Calculated properties

Task: estimate the r²SCAN result for Zr3BN5 in Pbam, orthorhombic.
Answer: cell volume 425.2 Å³, number of atoms in the cell 36 and volume per atom 11.81 Å³

Task: estimate the r2SCAN+rVV10 result for Ga2AlSbAs2 in Pm, monoclinic.
Answer: cell volume (12 atoms) 294.1 Å³ and volume per atom 24.51 Å³

Q: What does GGA-PBEsol give for Cs2HgTeS in Pmc2_1, orthorhombic?
A: The cell volume (Z = 2) is 412.0 Å³ and the volume per atom is 41.20 Å³.

Q: What does r²SCAN give for Ba2Pt in R-3m, rhombohedral?
A: The cell volume (hexagonal axes, Z = 3) is 413.8 Å³ and the volume per atom is 45.98 Å³.

Task: estimate the r2SCAN+D3(BJ) result for TaMoS2Se2 in Pmc2_1, orthorhombic.
Answer: cell volume (Z = 2) 241.9 Å³ and volume per atom 20.16 Å³

Task: estimate the GGA-PBE result for Ti2RhAl in P4/mmm, tetragonal.
Answer: cell volume 62.36 Å³ and number of atoms in the cell 4

Q: What does rev-vdW-DF2 give for Ga5H9 in I4mm, tetragonal (remark: doubtful)?
A: The cell volume is 459.7 Å³ and the number of atoms in the cell is 28.

Task: estimate the GGA-PBEsol result for RbNa2Au3BiSb in R3m.
Answer: cell volume (hexagonal axes, Z = 3) 639.7 Å³ and volume per atom 26.66 Å³

Task: estimate the r²SCAN result for Y8PdAg2 in C2/m, monoclinic.
Answer: cell volume 607.9 Å³ and number of atoms in the cell 22

Task: estimate the r²SCAN result for Ag2HgSiO4 in Fmm2, orthorhombic.
Answer: cell volume (32 atoms) 459.8 Å³

Task: estimate the r²SCAN result for LaB2C2 in P4/mbm, tetragonal.
Answer: cell volume (Z = 2) 116.2 Å³

Q: What does r²SCAN give for Pt5Ag in P-62m, hexagonal?
A: The cell volume is 93.86 Å³, the number of formula units Z is 1 and the volume per atom is 15.64 Å³.

Q: What does r²SCAN give for Ta2Si in I4/mcm, tetragonal?
A: The cell volume is 192.5 Å³, the number of formula units Z is 4 and the volume per atom is 16.04 Å³.

Task: estimate the r²SCAN result for LaPtIn in P-62m, hexagonal.
Answer: cell volume 216.1 Å³ and number of atoms in the cell 9

Q: What does SevenNet-0 (machine-learned potential) give for NiCo2Ga3 in P4/mmm, tetragonal (remark: doubtful: it relaxed to a cell whose proportions differ from the given one's by over 8%)?
A: The cell volume (Z = 1) is 72.44 Å³ and the volume per atom is 12.07 Å³.

Q: What does DFT-LDA give for ScV2N in Cmmm, orthorhombic?
A: The cell volume is 99.33 Å³ and the number of atoms in the cell is 8.